DFT results

DFT (r2SCAN) predicts that rhombohedral Na4CaP2 (R-3m, No. 166) has a net magnetic moment of 0.00 μB/formula unit.
DFT (LDA) predicts that tetragonal Co3Ge (I4/mmm, No. 139) (remark: another spin order may be lower) has a net magnetic moment of 1.60 μB/formula unit.
DFT (r2SCAN) predicts that AlTe (P63/mmc) has a net magnetic moment of 0.00 μB/formula unit.
optB86b-vdW predicts that trigonal Fe2Pt (P-3m1, No. 164) (remark: another spin order may be lower) has a net magnetic moment of 6.02 μB/formula unit.
r2SCAN+rVV10 predicts that monoclinic WMo2O7 (P21/c, No. 14) (remark: the magnetic order is undecided) has a net magnetic moment of 0.00 μB/formula unit.
DFT (PBEsol) predicts that tetragonal copper(II) selenide (P4/nmm, No. 129) has a net magnetic moment of 0.00 μB/formula unit.
r2SCAN+rVV10 predicts that orthorhombic RbHg2SbBr2 (Amm2, No. 38) has a net magnetic moment of 0.00 μB/formula unit.
DFT (PBEsol) gives ZrNiAl-type GdPdAl a net magnetic moment of 7.15 μB/formula unit.
PBE+D3(BJ) gives hexagonal BiVTe4 (P-6m2, No. 187) (remark: another spin order may be lower) a net magnetic moment of 0.85 μB/formula unit.
r2SCAN+U gives trigonal RbLiUBr6 (P-31c, No. 163) a net magnetic moment of 2.00 μB/formula unit.
DFT (r2SCAN) predicts that tetragonal La2NiN2 (I4/mmm, No. 139) has a net magnetic moment of 0.00 μB/formula unit.
DFT (r2SCAN) gives Ni12In3Sn (P4/mmm) (remark: another spin order may be lower) a net magnetic moment of 2.99 μB/formula unit.